crystal	symmetry	functional	remark	net magnetic moment μ [μ_B/atom]
RbIBrCl	Cm	r2SCAN+rVV10	-	0.00
RbGaO₂	Cmce	r²SCAN	-	0.00
TmTl9	P4/mmm	r²SCAN	4f moments left out; the magnetic order is undecided	0.03
Mn₂RuPt₉	P3̄m1	r²SCAN	-	1.11
delafossite AuAlO₂	R3̄m	r²SCAN	-	0.00
K4B3N3	P321	r²SCAN	-	0.00
Sr₃Pd₃GeP₂	P6̄2m	r²SCAN	-	0.00
Li2CuAl2	I41/amd	GGA-PBE	-	0.00
DyMg₈	I4/mmm	GGA-PBE	4f moments left out	0.00
KCl₄	I4₁/amd	r2SCAN+rVV10	-	0.00
titanium diphosphide	C2/m	GGA-PBEsol	-	0.00
Sr₆PbSn₂Se₉	Cm	r2SCAN+rVV10	-	0.00
LiIrO₃	Fddd	r²SCAN	the magnetic order is undecided	0.40
Ca₂ReC₂	Pnma	r²SCAN	-	0.00
NaCaBe₂F₇	P1̄	r2SCAN0	-	0.00
uranyl metaborate	C2/c	r2SCAN+rVV10	-	0.00